Calculated properties

Crystal, Symmetry, System, Theory, Remark, Result
Sc3SnC, Pm-3m, -, r²SCAN, -, volume-normalised absorption cross-section of a small spherical particle in water over 400–700 nm 12 μm²/μm³; volume-normalised absorption cross-section of a small spherical particle in water over 700–1350 nm 3.2 μm²/μm³
CsRb2VO4, Pmn21, -, r²SCAN, -, effective mass of electrons along the crystallographic a axis 0.67 mₑ; electron m* (∥ b) 0.76 mₑ; conduction-band effective mass along c 0.83 mₑ
Pd6B, C2/c, -, r²SCAN, -, closest Pd–B contact distance 2.05 Å
chalcopyrite CdSiAs2, -, -, r2SCAN with spin–orbit coupling, -, "Seebeck coefficient S_a of the undoped material at 600 K -604 uV/K; Seebeck coefficient S_a of the undoped material at 900 K -412 uV/K; c-axis Seebeck coefficient α_c (undoped, T = 600 K) -527 uV/K; c-axis Seebeck coefficient α_c (undoped, T = 900 K) -388 uV/K"
Ca2MnNi2, "C2/m, No. 12", -, r²SCAN, -, ρλ along the worst axis 34.4 ×10⁻¹⁶ Ω m²
Ca2FeAgN, P4/mmm, -, r²SCAN, -, imaginary part of the interband dielectric function at 3 eV 6.2; imaginary part of the interband dielectric function at 5 eV 3.6
alpha-Si3N4, P31c, "Ca on Si's site, site 6c at 0.08 0.51 0", DD-RSH-CAM, further charges may be stable, "zero-phonon line energy E_ZPL for capture of an electron by the defect with charge -1 3.68 eV; relaxation energy for electron capture in charge state -1 1.02 eV; ⟨ħω⟩ (e⁻ capture, initial q = -1) 91 meV; lower bound to the Huang-Rhys S factor for electron capture at a centre in charge state -1 11.2; classical ΔE_b for nonradiative electron capture at charge -1 1.72 eV; luminescence band maximum for radiative capture of an electron by the defect with charge -1 2.65 eV"
BaAg6Se4, P-6m2, -, r²SCAN, -, Bader partial charge averaged over Ag sites 0.30 e; Bader partial charge averaged over Ba sites 1.40 e; Bader partial charge averaged over Se sites -0.80 e
dehydroxylated pyrophyllite (Al2Si4O11), -, Ti(Al) center, r2SCAN+rVV10 with HSE06 band edges, -, donor level (+/0) above E_v 3.22 eV; donor level (+/0) below E_c 2.90 eV
Ag2TeO3, "P21/c, No. 14", -, r²SCAN, -, valence-band hole effective mass at an angle of 6° to a 2.1 mₑ; m_h* (∥ b) 3.5 mₑ; hole effective mass at 6° from the normal to the ab plane 4.4 mₑ
CdSb2Se4, "C2/m, No. 12", -, r2SCAN+rVV10 shifted to the HSE06 gap, -, "computed onset–gap separation (E_onset − E_gap) 0.41 eV; photon energy at which the direct absorption coefficient reaches 10 μm⁻¹ 2.11 eV; direct-transition absorption coefficient α(589 nm) 9.3 per μm; ideal solar cell efficiency η (thickness L = 0.5 μm, direct absorption) 21.2 %"
YScZn2, "P4/mmm, No. 123", -, r²SCAN, -, Bader partial charge averaged over Y sites 1.47 e; Bader partial charge averaged over Sc sites 1.44 e; Bader partial charge averaged over Zn sites -1.46 e
BaCoGa6, "P4/mmm, No. 123", "Ru(Co) center, 1-in-4 replacement", WC, -, "near-Fermi-level density of states (DOS, window half-width ≈ 0.4 eV) 0.492 states/eV per atom"
KZnAs, P-6m2, "wavelength: 630, thickness: 600, diameter: 10, bias: 0.5, gap: HSE06, bands: semilocal", AMSET (on r2SCAN's bands), -, electron mobility in the photodiode 627.9 cm2/V·s; μ_h (photodiode) 93.3 cm2/V·s
a-Si24.5B13.2O49.2N13.1, -, -, r2SCAN+rVV10, a learned potential made the glass; the cells have voids, ion-clamped dielectric constant 2.46; relative permittivity ε_r (static) 4.32
Sr2ScGaTe5(010) slab, "Cmc21, No. 36", "outermost layer ScTe, subsurface Te, from the bulk band edges", r2SCAN+rVV10, -, surface ionization potential 5.27 eV
SrCa2F6, "P-31m, No. 162", "(0001) biaxial strain, ε = +0.8%", GGA-PBEsol, -, mean atomic volume 16.6 A^3/atom
rutile-type WO2, -, -, OFR2, -, "near-Fermi-level density of states (DOS, window half-width ≈ 0.4 eV) 0.312 states/eV per atom"
Rh4NiPtAl6, "I4/mmm, No. 139", -, optB86b-vdW, -, "near-Fermi-level density of states (DOS, window half-width ≈ 0.4 eV) 0.430 states/eV per atom"
LiFeAlH6, P63, -, r²SCAN, -, average Bader volume of Li 3.5 Å³; average Bader volume of Fe 11.3 Å³; average Bader volume of Al 4.6 Å³; average Bader volume of H 8.4 Å³
TiTa3Mn4, "P4/mmm, No. 123", -, r²SCAN, -, magnetic moment at the Ti site -0.22 μ_B
RuPt2, "Immm, No. 71", -, GGA-PBEsol, -, softest optical mode frequency at q = 0 (negative if unstable) 108.7 cm-1
P63/mmc LiO(0001) on C2/c Ta2O5(100), -, -, r2SCAN+rVV10 with HSE06 band edges, -, valence band discontinuity ΔE_v (positive if higher in LiO) 3.33 eV; conduction band discontinuity ΔE_c (positive if higher in LiO) 3.01 eV
La3Ni2, "R-3c, No. 167", -, r²SCAN, -, electron population outside the atomic regions per formula unit 0.12
NaBS2O8, "P2/c, No. 13", -, r²SCAN, -, elastic stiffness C46 2.6 GPa
Ir6BeGa4Al(130) slab, "P21, No. 4", -, r²SCAN, -, surface energy per unit area 1.95 J/m^2
YAlTe3, "P21/m, No. 11", -, PET-OMAD-S+D3(BJ) (machine-learned potential), -, softest optical mode frequency at q = 0 (negative if unstable) 21.16 cm-1
Fr2KGdF6, "P-1, No. 2", -, r²SCAN, -, density of states effective mass for electrons 0.56 mₑ; effective density of states in the conduction band at 300 K 1.1e+19 per cm³; energy separation to the next conduction band of the same spin 0.07 eV; absolute energy difference between the majority- and minority-spin conduction band edges 0.06 eV; m_h* 19 mₑ; m_h* (DOS) 22 mₑ
Ti3AlC2/SiGe(110) Schottky contact, -, -, r2SCAN with HSE06 band edges, this method failed its lab check, E_c − E_F at the interface 0.49 eV; E_F − E_v at the interface 0.54 eV
CsRbBr2F2, "I4mm, No. 107", -, vdW-DF3-opt1, -, computed bandgap energy 2.30 eV
MgBeCd4S6, "Cm, No. 8", -, GGA-PBEsol, -, E_f -0.81 eV per atom
In2O3, -, "C migration by the interstitial mechanism, bixbyite, charge +4", RPA+ on r2SCAN's orbitals, this method missed its lab check, activation energy for 3D migration 1.79 eV